[r²SCAN] Mo12PtSi3 (space group Pmmm): plasma frequency = 3.77 eV, square root of the mean-square Fermi velocity = 4.30 ×10⁵ m/s, product of resistivity and mean free path = 15.8 ×10⁻¹⁶ Ω m², minimum plasma energy ħω_p = 2.87 eV, maximum plasma energy ħω_p = 4.33 eV, resistivity × MFP along the best axis = 12.3 ×10⁻¹⁶ Ω m²
[r²SCAN] InSnF4 (space group P-1): hull distance = 139 meV atom⁻¹, cohesive energy E_c = 3.86 eV/atom, ρ_calc = 4.67 g/cc, ΔH_f (incl. SOC) = -2.324 eV/atom
[HSE06+SOC] BaZn2Si2O7 (space group Cmcm), holes: Seebeck coefficient S at T = 900 K and doping concentration 1e+18 cm⁻³ = 760 uV/K, Seebeck coefficient S at T = 900 K and doping concentration 1e+19 cm⁻³ = 561 uV/K, Seebeck coefficient S at T = 900 K and doping concentration 1e+20 cm⁻³ = 364 uV/K, Seebeck coefficient S at T = 900 K and doping concentration 1e+21 cm⁻³ = 170 uV/K
[HSE06+SOC] CuCdAlTe3 (space group Cm), valence-band holes: maximum S²σ/τ at 300 K = 6.1 ×10¹⁰ W/(m K² s), maximum S²σ/τ at 600 K = 19 ×10¹⁰ W/(m K² s), maximum S²σ/τ at 900 K = 32 ×10¹⁰ W/(m K² s)
[r2SCAN+U+rVV10] TlCo2SbCl8 (space group C2/m): magnetic moment per atom = 0.0 μB/atom
[r²SCAN] Ti4SnC3 (space group P63/mmc): ΔE_f = -0.9 eV/atom
[r2SCAN+rVV10] La3AlVSe7 (space group P63): hull distance = 0.0 meV atom⁻¹, cohesive energy E_c = 5.27 eV/atom, ρ_calc = 5.69 g/cc
[r2SCAN+U] Sr3Ti2TaO9 (space group P-3m1): N(E_F) = 0.16 per eV per atom
[r²SCAN] Ti2PtCu3 (space group Fddd): shortest Cu–Cu distance = 2.56 Å, first-neighbor distance r(Ti–Cu) = 2.59 Å, first-neighbor distance r(Ti–Pt) = 2.59 Å
[r2SCAN with HSE06 band edges] monoclinic double perovskite Sr2InNbO6, oxygen monovacancy (VO), on the 4e position, fractional coordinates 0.26, 0.73, 0.46: unpaired electron count at charge +2 = 0.00, unpaired electron count at charge +1 = 1, unpaired electron count at charge 0 = 0.00, unpaired electron count at charge -1 = 1
[r²SCAN] MnGa2AlS6 (space group C2/c): Mn-site V_zz = -1.31 ×10²¹ V/m², asymmetry parameter of the electric field gradient at Mn = 0.51, magnitude of C_Q(Mn) = 10.5 MHz, maximum manganese nuclear quadrupole resonance (NQR) frequency = 3.00 MHz, Ga-site V_zz = 2.43 ×10²¹ V/m², asymmetry parameter of the electric field gradient at Ga = 0.99
[HSE] Tl2BaO2 (space group R-3m): computed E_g = 2.4 eV
[SevenNet-l3i5 (machine-learned potential)] GdCuMnGe2 (space group I-4m2), (100) in-plane biaxial strain of -3.6%: frequency of the lowest Γ-point optical mode (negative values denote imaginary frequencies) = 80.42 cm-1
[r²SCAN] BeCd3Se4 (space group I-42m): frequency of the lowest Γ-point optical mode (negative values denote imaginary frequencies) = 50.13 cm-1, average high-frequency dielectric constant = 6.339, long-wavelength refractive index n_∞ averaged over polarisation directions = 2.518
[HSE] MgCd2S3 (space group Imm2): computed minimum direct band gap = 2.78 eV, computed SOC-corrected band gap = 2.77 eV
[r²SCAN] W5RuIr4 (space group P4/mmm): reflectivity (450 nm) = 61 %, reflectivity (550 nm) = 56 %, reflectivity (633 nm) = 57 %, reflectivity (650 nm) = 57 %